Compound  Space group  Case  Theory  Remark  Result
CaFe2NpO6  P1  -  HSE06 hybrid DFT  -  computed least direct gap 1.75 eV
Hf–Al–Zr–O glass (21.6 at.% Hf, 9.4 at.% Al, 3.8 at.% Zr and 65.1 at.% O)  -  -  r2SCAN+rVV10  a learned potential made the glass  electronic dielectric constant 4.16; static dielectric constant 18.8
CaCoP2O7  P-1  -  r2SCAN+U  -  highest phonon frequency 1233 cm-1; highest longitudinal phonon frequency at gamma 1232 cm-1; mean phonon frequency 484 cm-1; Debye temperature of the mean phonon frequency 928 K; widest phonon gap 170 cm-1; zero point energy 89.9 meV/atom
W$_{4}$Zn$_{4}$Na$_{2}$SiO$_{16}$F$_{6}$  P$\bar{1}$  -  r2SCANh  -  formation energy -2.44 eV/atom
Ga$_{3}$InO$_{6}$  P$\bar{1}$  native indium interstitial  r2SCAN with HSE06 band edges  -  unpaired electrons (charge +3) 0.00; unpaired electrons (charge +2) 1; unpaired electrons (charge +1) 0.00
GdPd2Ge2  I4/mmm  -  r2SCAN meta-GGA  -  states at the Fermi level 0.47 per eV per atom
ZnMgSeS  P3m1  selenium monovacancy  r2SCAN with HSE06 band edges  further charges may be stable  transition level above valence band (+2/+1) 1.42 eV; transition level below conduction band (+2/+1) 1.44 eV; transition level above valence band (+1/0) 1.68 eV; transition level below conduction band (+1/0) 1.18 eV
SnCdF$_{6}$  R$\bar{3}$  electrons in the conduction band  r2SCAN with spin–orbit coupling  -  highest power factor over relaxation time (300 K) 3.1 ×10¹⁰ W/(m K² s); highest power factor over relaxation time (600 K) 8.5 ×10¹⁰ W/(m K² s); highest power factor over relaxation time (900 K) 15 ×10¹⁰ W/(m K² s)